Simulation summary

- La2MgVO6 (P21/c): r2SCAN+U shear modulus G 84.6 GPa, E-modulus 215 GPa, Poisson coefficient 0.27, volumetric mass density 6.21 g/cm^3, incompressibility K 155 GPa, universal anisotropy 0.07
- Pb₈Tb₁₈RuI₁₈ (P3̄m1, trigonal): r2SCAN+rVV10 shear modulus G 11 GPa, E-modulus 30 GPa
- HIO₃ (P2₁2₁2₁, orthorhombic): r2SCAN+rVV10 shear modulus G 21 GPa, E-modulus 51 GPa
- AgScTe₂ (P2/m, monoclinic): r2SCAN+rVV10 shear modulus G 17.2 GPa, E-modulus 46.0 GPa, Poisson coefficient 0.33, volumetric mass density 5.93 g/cm^3, incompressibility K 45.4 GPa, universal anisotropy 0.84
- AgAl₇ (Fm3̄m, cubic): r²SCAN shear modulus G 46.6 GPa, E-modulus 120 GPa, Poisson coefficient 0.29, volumetric mass density 3.82 g/cm^3, incompressibility K 94.1 GPa, universal anisotropy 0.19
- Na2S2O6·2H2O (Pnma): r²SCAN shear modulus G 15.9 GPa, E-modulus 39.7 GPa, Poisson coefficient 0.25, volumetric mass density 2.22 g/cm^3, incompressibility K 26.1 GPa, universal anisotropy 0.30; vs experiment: density 2.19 g/cm³
- Zn3Ga2Cr12S24 (I-4m2): r²SCAN shear modulus G 43.6 GPa, E-modulus 112 GPa, Poisson coefficient 0.28, volumetric mass density 3.85 g/cm^3, incompressibility K 86.1 GPa, universal anisotropy 0.19
- Cs₂MnF₅ (P4/mmm, tetragonal): r2SCAN+U shear modulus G 12.9 GPa, E-modulus 32.7 GPa, Poisson coefficient 0.27, volumetric mass density 3.97 g/cm^3, incompressibility K 21.5 GPa, universal anisotropy 1.2